First-principles data

Formula	Symmetry	Case	Method	Result
cubic Tl2CuAlF6	Fm-3m, #225	-	a learned potential, on slabs that it relaxed and DFT didn't	mean surface energy of the equilibrium shape, from slabs that a learned potential relaxed and DFT didn't 0.28 J/m²; share of the equilibrium shape on its main form of face, from slabs that a learned potential relaxed and DFT didn't 89 %; flatness of the equilibrium shape, from slabs that a learned potential relaxed and DFT didn't 1; elongation of the equilibrium shape, from slabs that a learned potential relaxed and DFT didn't 1; sphericity of the equilibrium shape, from slabs that a learned potential relaxed and DFT didn't 0.89
rhombohedral BaEuO2	R-3m, #166	-	a learned potential, on slabs that it relaxed and DFT didn't	mean surface energy of the equilibrium shape, from slabs that a learned potential relaxed and DFT didn't 0.55 J/m²; share of the equilibrium shape on its main form of face, from slabs that a learned potential relaxed and DFT didn't 100 %; flatness of the equilibrium shape, from slabs that a learned potential relaxed and DFT didn't 1; elongation of the equilibrium shape, from slabs that a learned potential relaxed and DFT didn't 1.02; sphericity of the equilibrium shape, from slabs that a learned potential relaxed and DFT didn't 0.81
KNdTe4	P4/nbm	face: (0 0 1)	a learned potential, on slabs that it relaxed and DFT didn't	mean surface energy of the equilibrium shape, from slabs that a learned potential relaxed and DFT didn't 0.49 J/m²; share of the equilibrium shape on its main form of face, from slabs that a learned potential relaxed and DFT didn't 38 %; flatness of the equilibrium shape, from slabs that a learned potential relaxed and DFT didn't 1.47; elongation of the equilibrium shape, from slabs that a learned potential relaxed and DFT didn't 1; sphericity of the equilibrium shape, from slabs that a learned potential relaxed and DFT didn't 0.94; share of the equilibrium shape on {001}, from slabs that a learned potential relaxed and DFT didn't 23 %